compound & symmetry & theory & energy of formation [eV per atom] \\
\hline
CsMn$_2$SbBr$_2$ & Pnma, No. 62 & DFT-r2SCAN & -1.01 \\
Co4PtNi & P6/mmm & DFT (LDA) & 0.05 \\